[r2SCAN] Rb2IrTe2 (rubidium iridium telluride) (Immm) (remark: the magnetic order is undecided): magnetic moment = 0.9 μB/formula unit
[r2SCAN] NaRbCsPO4 (P2_1/m): magnetic moment = 0.00 μB/formula unit
[LDA] MnCdAl4O8 (manganese cadmium aluminum oxide) (F-43m) (remark: another spin order may be lower): magnetic moment = 5.00 μB/formula unit
[r2SCAN+U] Rb3CuPd2F9 (rubidium copper palladium fluoride) (C2/m): magnetic moment = 0.00 μB/formula unit
[r2SCAN] Nb3Fe4Ge4 (niobium iron germanide) (Immm): magnetic moment = 0.00 μB/formula unit
[r2SCAN] MoBr3 (molybdenum bromide) (R-3c) (remark: not the ground state; doubtful: two programs disagree under PBEsol): magnetic moment = 3.0 μB/formula unit
[PBE] GaMo2C MAX phase (P6_3/mmc): magnetic moment = 0.00 μB/formula unit
[WC] Co3Pd intermetallic (C2/m) (remark: another spin order may be lower): magnetic moment = 5.44 μB/formula unit